1. ScGa3O6 (space group Cm): HSEsol calculated minimum direct band gap 4.202 eV